DFT results

Within r2SCAN+rVV10, Ba3 La1 S6 Y1 (space group R-3c, #167) (calculated at 300 K) is found to have a lattice thermal conductivity within one 100 nm grain (a) of 1.0 W/(m K), a lattice thermal conductivity within one 100 nm grain (b) of 1.0 W/(m K) and a lattice thermal conductivity within one 100 nm grain (c) of 1.7 W/(m K).

Within DFT-r2SCAN, La2Ir2Al (space group C2/c) is found to have an absorption of a small sphere in water (400 to 700 nm) of 13 μm²/μm³ and an absorption of a small sphere in water (700 to 1350 nm) of 5.1 μm²/μm³.

K3Al2(AsO4)3 (space group Pna21) was studied in r2SCAN + spin-orbit coupling, where its valence spin splitting equals 0.00 meV and its conduction spin splitting equals 0.00 meV.

ordered Mg0.8Cd0.2Te (space group P3m1, #156) was studied in r2SCAN+rVV10 and r2SCAN, where its mean longitudinal polar phonon equals 31 meV.